formula; functional; ideal work of separation [J/m2]; d_min (film–substrate) [Å]; interface dipole [eV]
cubic CaO(100) with a trigonal GeO2(10-11) overlayer; r2SCAN+rVV10; 1.23; 1.79; 2.35